Calculated properties

compound & symmetry & theory & layer electron affinity [eV] & layer thickness between outermost nuclei [Å] & layer spacing in the crystal [Å] & shortest contact between layers [Å] \\
\hline
monoclinic YBiBr$_6$ & C2 & r2SCAN+rVV10 & 3.38 & 3.23 & 6.36 & 3.89 \\
InGeIBr4 & C2/m & r2SCAN+rVV10 & 4.14 & 4.27 & 5.86 & 3.38 \\
orthorhombic Pd$_2$S$_3$ & Pmmn & r2SCAN+rVV10 & 4.62 & 3.58 & 6.41 & 3.49 \\
orthorhombic UO$_2$Cl & Cmcm & r2SCAN+rVV10 & 5.82 & 7.20 & 9.39 & 3.61 \\
orthorhombic CaHAsO$_4$·H$_2$O & Pbcn & r2SCAN+rVV10 & 3.07 & 6.58 & 7.88 & 1.82 \\